Simulation summary

When tetragonal Cu₄ZrSe₄ (space group I4̄2m) is calculated with r2SCAN, the largest Pockels coefficient is 3.03 pm/V, the largest n3r is 76.7 pm/V and the largest n3r over the permittivity along the field is 7.92 pm/V.